formula  space group  case  functional  result
Ni4Nb2O9  Pbcn, no. 60  (001) slab, top layer a half-occupied layer of Ni, then O, O, O, Nb, Ni, 3 O, Ni, Nb, O, O, O and 2 Ni  r2SCAN+U  local moment on the nickel atoms nearest the surface 1.55 μ_B
EuRh2P2  I4/mmm  (101) surface, ending in half a plane of Eu over Rh  DFT-r2SCAN  local moment on the europium atoms nearest the surface 6.80 μ_B
cubic GeV4S8  -  (110) slab, top layer S, then a half-occupied layer of S and V  DFT-r2SCAN  local moment on the vanadium atoms nearest the surface 0.89 μ_B
double perovskite Sr2CaReO6  -  (10-1) slab, top layer O, then O  DFT-r2SCAN  local moment on the rhenium atoms nearest the surface 0.22 μ_B
Mn3CoAl4  P4/mmm  (104) surface, ending in Mn3CoAl4 over Mn3CoAl4  DFT-r2SCAN  local moment on the manganese atoms nearest the surface 3.68 μ_B; local moment on the cobalt atoms nearest the surface 1.04 μ_B
NiAs2O6  P-31m, no. 162  (10-11) slab, top layer O, then O and As  r2SCAN+U  local moment on the nickel atoms nearest the surface 1.72 μ_B
D019 Fe3Ge  P63/mmc, no. 194  (10-10) slab, top layer FeGe, then 2 Fe  DFT-r2SCAN  local moment on the iron atoms nearest the surface 2.86 μ_B
MnFeAl2  I4/mmm, no. 139  (101) slab, top layer a half-occupied layer of Mn, then Al  DFT-r2SCAN  local moment on the manganese atoms nearest the surface 3.94 μ_B; local moment on the iron atoms nearest the surface 2.52 μ_B
Mg4NiO5  C2/m  (31-2) surface, ending in Mg4NiO5 over Mg4NiO5  r2SCAN+U  local moment on the nickel atoms nearest the surface 1.67 μ_B
YCr2Si2  I4/mmm, no. 139  (101) slab, top layer a half-occupied layer of Y, then Cr  DFT-r2SCAN  local moment on the chromium atoms nearest the surface 3.30 μ_B
Cs2CuF6  I4/mmm, no. 139  (100) slab, top layer 2 F, then Cs2CuF2  DFT-r2SCAN  local moment on the copper atoms nearest the surface 0.48 μ_B
YCo3  R-3m, no. 166  (0001) slab, top layer a half-occupied layer of Co, then Y  DFT-r2SCAN  local moment on the cobalt atoms nearest the surface 1.95 μ_B; local moment on the yttrium atoms nearest the surface 0.30 μ_B
MnCN2  R-3m, no. 166  (01-12) slab, top layer N, then MnC  DFT-r2SCAN  local moment on the manganese atoms nearest the surface 4.10 μ_B
MnVO4  Imma, no. 74  (001) slab, top layer 2 O, then V  r2SCAN+U  local moment on the manganese atoms nearest the surface 3.26 μ_B
Ba2InIrO6  C2/m, no. 12  (001) slab, top layer a half-occupied layer of In, then O  DFT-r2SCAN  local moment on the iridium atoms nearest the surface 1.00 μ_B
Ba2MnIr3O12  R-3m, no. 166  (11-20) slab, top layer a half-occupied layer of O, then a half-occupied layer of Ir, a half-occupied layer of O and Ba2MnIrO4  DFT-r2SCAN  local moment on the iridium atoms nearest the surface 0.23 μ_B; local moment on the manganese atoms nearest the surface 2.44 μ_B